r2SCAN predicts that hexagonal BaCuP in P6₃/mmc has a mean Bader charge (Ba) of 1.30 e, a mean Bader charge (Cu) of -0.01 e and a mean Bader charge (P) of -1.29 e. r2SCAN gives hexagonal In₆Sr₅ in P-6m2 a theoretical band gap of 0.00 eV. r2SCAN+U gives monoclinic Br₈NpPb₂Rb in P2/m a net magnetic moment of 0.33 μB/atom. r2SCAN predicts that tetragonal CoCuSn₂ in I-4m2 has a net magnetic moment of 0.36 μB/atom. r2SCAN+D3(BJ) predicts that tetragonal Li₂S₄SnZn in I-42m (remark: doubtful: it includes the strain energy of another functional's geometry) has a formation energy of -1.11 eV/atom. r2SCAN+U gives Ni3O4 in Cmmm a shear modulus of 89 GPa and a Young's modulus of 226 GPa. rev-vdW-DF2 predicts that tetragonal HfO₂ in P4₂/nmc (remark: doubtful) has a hole mass (harmonic mean over directions) of 1.193 m_e. r2SCAN gives Y6Zn5Al in Cmmm a unscreened plasma energy of free electrons of 3.50 eV, a lowest plasmon of 12.87 eV, a sunlight absorbed by an opaque piece of 47 %, a daylight through a 10 nm film of 24 %, a width of hyperbolic range of 0.00 eV and a mean interband ε2 from 800 to 2500 nm of 14. HSE06 + SOC gives holes in Ga2Se5 in I4/m a Seebeck coefficient at 900 K (doping 1e+18 per cm³) of 761 μV/K, a Seebeck coefficient at 900 K (doping 1e+19 per cm³) of 562 μV/K, a Seebeck coefficient at 900 K (doping 1e+20 per cm³) of 364 μV/K and a Seebeck coefficient at 900 K (doping 1e+21 per cm³) of 165 μV/K. r2SCAN+U gives tetragonal CrNaO₄Zn in I-4 a volume of 15.1 Å³/atom. r2SCAN+U predicts that triclinic Ca(VO)₂(PO₄)₂·4H₂O in P1 has a shear modulus of 39.6 GPa, a Young's modulus of 102 GPa, a Poisson ratio of 0.29, a density of 2.86 g/cm³, a hydrostatic bulk modulus of 79.5 GPa and a universal anisotropy index of 1.4. r2SCAN+rVV10 gives monoclinic Cl₂HfS₂ in C2/m a formation energy of -1.63 eV/atom. r2SCAN+rVV10 gives monoclinic Br₆NaRb₂Tl₃ in C2/m a field gradient Vzz (Rb) of 0.95 ×10²¹ V/m², a field gradient's asymmetry (Rb) of 0.86, a quadrupole coupling size (Rb) of 3.08 MHz, a highest NQR line (Rb) of 1.72 MHz, a field gradient Vzz (Na) of 0.35 ×10²¹ V/m² and a field gradient's asymmetry (Na) of 0.38. r2SCAN gives monoclinic MnSe₅Zn₄ in Cm a mean spins with what they induce (Mn) of 4.94 μB. r2SCAN+rVV10 gives tetragonal CuIn₂MnTe₄ in I-42m (at 300 K) a median free path (heat carriers) of 22 nm, a median speed (heat carriers) of 1.3 km/s and a median lifetime (heat carriers) of 18 ps. r2SCAN gives monoclinic C₃Cl₅Y₆ in C2/m an interband ε2 (3 eV) of 2.9 and an interband ε2 (5 eV) of 4.1. HISS gives monoclinic C₁₄H₁₈Ag₂Cl₄N₂ in C2/m (-1.5% biaxial strain in the (001) plane) a theoretical smallest direct gap of 1.851 eV. r2SCAN shifted to the HSE06 gap predicts that monoclinic AlCuF₆Tl in C2 has a refractive index at long wavelengths of 1.49, an electronic permittivity of 2.22, a refractive index at 589 nm of 1.50, a birefringence at long wavelengths of 0.027, a birefringence at 589 nm of 0.029 and a Abbe number of 56. r2SCAN predicts that a Mn atom occupying a Mo lattice site in hexagonal CMoNNb in P-6m2 (1 in 8) has a density of states within about 0.4 eV of the Fermi level of 0.384 states/eV per atom. r2SCAN predicts that monoclinic Ba₂IrO₆Sr in C2/m has a highest phonon frequency of 755 cm-1, a mean phonon frequency of 282 cm-1, a Debye temperature of the mean phonon frequency of 540 K, a widest phonon gap of 156 cm-1, a zero point energy of 52.4 meV/atom and an isochoric specific heat at 298 K of 0.317 J/(g K). r2SCAN predicts that NbRuPt2 in P4/mmm has an absorption of a small sphere in water (400 to 700 nm) of 7.3 μm²/μm³ and an absorption of a small sphere in water (700 to 1350 nm) of 2.6 μm²/μm³. r2SCAN gives tetragonal Hf₂MnPt in P4/mmm a site moments (Hf) of -0.33 μB, a site moments (Mn) of 3.13 μB and a site moments (Pt) of 0.10 μB. r2SCAN+rVV10 predicts that a-Se-Ge-Sb (35 at.% Ge and 8 at.% Sb, balance Se) (remark: a learned potential made the glass; this method failed its lab check; its conductivities tend to be low) has a Allen-Feldman thermal conductivity (100 K) of 0.151 W/(m K), a Allen-Feldman thermal conductivity (150 K) of 0.161 W/(m K), a Allen-Feldman thermal conductivity (200 K) of 0.166 W/(m K), a Allen-Feldman thermal conductivity (250 K) of 0.168 W/(m K), a Allen-Feldman thermal conductivity (400 K) of 0.170 W/(m K) and a Allen-Feldman thermal conductivity (500 K) of 0.171 W/(m K). r2SCAN predicts that rhombohedral F₂IK in R-3m has a nearest neighbours (I–F) of 2.11 Å and a nearest neighbours (K–F) of 2.72 Å. r2SCAN gives β-MoO₄Zn (at 600 K) a lattice thermal conductivity within one 100 nm grain (a) of 2.1 W/(m K), a lattice thermal conductivity within one 100 nm grain (b) of 1.2 W/(m K) and a lattice thermal conductivity within one 100 nm grain (c) of 2.8 W/(m K). r2SCAN+rVV10 gives rhombohedral AsBaBrYb in R3m a plasma frequency of 1.06 eV, a rms Fermi velocity of 1.48 ×10⁵ m/s, a resistivity times mean free path of 122 ×10⁻¹⁶ Ω m², a lowest plasma frequency of 1.04 eV, a highest plasma frequency of 1.08 eV and a resistivity times mean free path along best axis of 113 ×10⁻¹⁶ Ω m². r2SCAN+rVV10 predicts that trigonal Br₆PuRbSc in P-31c has a nearest neighbours (Sc–Br) of 2.70 Å, a nearest neighbours (Pu–Br) of 2.94 Å and a nearest neighbours (Rb–Br) of 3.35 Å. mBEEF gives Nb2MoRu in Fm-3m a formation energy of -0.30 eV/atom. r2SCAN predicts that rhombohedral AlPd₄YZn₂ in R-3m has a permittivity at 633 nm (ε1) of -9.1 and a permittivity at 633 nm (ε2) of 11. r2SCAN predicts that hexagonal Cd₂InPd in P6₃/mmc has a plasma frequency of 6.39 eV, a rms Fermi velocity of 11.3 ×10⁵ m/s, a resistivity times mean free path of 14.1 ×10⁻¹⁶ Ω m², a lowest plasma frequency of 4.70 eV, a highest plasma frequency of 7.08 eV and a resistivity times mean free path along best axis of 12.0 ×10⁻¹⁶ Ω m². LDA gives neutral I on the Mn site in cubic I₆MnRb₂ in Fm-3m (36-atom cell) a net spin moment of the cell of 10 μB and a largest spin moment on one atom of 3.704 μB. r2SCAN gives monoclinic LaO₄Sb in P2₁/c (at 600 K) a lattice thermal conductivity within one 100 nm grain (a) of 1.5 W/(m K), a lattice thermal conductivity within one 100 nm grain (b) of 1.5 W/(m K) and a lattice thermal conductivity within one 100 nm grain (c) of 1.2 W/(m K).